DFT results

Ti4RhAg(1 1 0) surface (P4/mmm), 6.4 Å film by HISS → theoretical band gap 0.00 eV
Y12Ge5S28 (P1) by hybrid DFT (HSE06) → theoretical band gap in the presence of spin-orbit coupling 1.94 eV; vs experimental value: Y6Ge2.5S14 (alloy, hexagonal, P63): band gap = 1.71 eV
amorphous Zn56Ga29Zr15 oxide by r2SCAN+rVV10 (remark: a learned potential made the glass; this method failed its lab check; its conductivities tend to be low) → Allen-Feldman thermal conductivity at 100 K 0.485 W/(m·K), Allen-Feldman thermal conductivity at 150 K 0.640 W/(m·K), Allen-Feldman thermal conductivity at 200 K 0.744 W/(m·K), Allen-Feldman thermal conductivity at 250 K 0.815 W/(m·K), Allen-Feldman thermal conductivity at 400 K 0.925 W/(m·K), Allen-Feldman thermal conductivity at 500 K 0.958 W/(m·K)
BiScO4 (Cmmm) by r2SCAN+rVV10 → formation enthalpy -2.20 eV per atom
Zn2AlCr3Se8 (R-3m) by r2SCAN shifted to the HSE06 gap → n(E ⊥ c) at 589 nm 3.41, refractive index n in the crystallographic c direction at λ = 589 nm 3.43
PbMg2Se2Te (P3m1) by DFT (PBEsol) → V/N 24.6 Å³/atom
tellurium(IV) oxide (Fdd2) by DFT (r2SCAN) → stiffness matrix element C11 48.7 GPa, stiffness matrix element C12 37.2 GPa, stiffness matrix element C13 23.7 GPa, stiffness matrix element C22 145 GPa, stiffness matrix element C23 16.1 GPa, stiffness matrix element C33 41.3 GPa
calcium metastannate (P21/c) by DFT (r2SCAN) → αe 1.79, electron polaron binding energy 114 meV, conduction-band polaron mass 0.53 m_e, effective longitudinal optical phonon frequency 62 meV